Calculated properties

We ran DFT (r2SCAN) on SrCaGaSi [Amm2] and found that its mean ε2 over 800–2500 nm (interband only, no Drude term) is 7.9.

When Ba4Ga3Si20 clathrate is calculated with DFT (r2SCAN), the G is 56.0 GPa, the Young's modulus is 136 GPa, the Poisson's ratio (μ) is 0.22, the ρ is 3.87 g cm⁻³, the incompressibility K is 79.8 GPa and the universal anisotropy index A^U is 0.06.